Simulation summary

TiNbSe4 in P2/m, -2% biaxial strain in the (001) plane; rVV10; lowest zone-center optical phonon frequency (negative if imaginary): 106.3 cm^-1